Simulation summary

Li3NbO4 (space group I-43m) by DFT (r2SCAN) -> electron polaron level depth (E_CBM − ε_pol) 1.82 eV, EST (electron) 0.64 eV